DFT results

Task: estimate the r2SCAN result for the 99Ru Mössbauer spectrum of VRuAg2 [P4/nmm].
Answer: chemical isomer shift of Ru relative to ruthenium metal -0.08 mm/s, Ru quadrupole coupling constant 0.32 mm/s, principal component of the electric field gradient at the ruthenium site 4.18 ×10²¹ V/m² and EFG asymmetry (Ru) 0.00

Task: estimate the r2SCAN result for the 99Ru Mössbauer spectrum of La$_{8}$RuRh$_{2}$Pt [No. 10].
Answer: chemical isomer shift of Ru relative to ruthenium metal 0.44 mm/s, Ru quadrupole coupling constant -0.39 mm/s, principal component of the electric field gradient at the ruthenium site -5.03 ×10²¹ V/m² and EFG asymmetry (Ru) 0.48